DFT results

Calculations on tetragonal Nb<sub>4</sub>CuSn<sub>2</sub>B (niobium copper tin boride) in I4/mcm, No. 140 with PBEsol yield a density of 8.68 g/cm³ and a states at Fermi level of 0.41 per eV per atom. With r2SCAN, we obtain for tetragonal URe<sub>2</sub>Si<sub>2</sub> (uranium rhenium silicide) in I4/mmm, No. 139 a volume of 17 Å³/atom.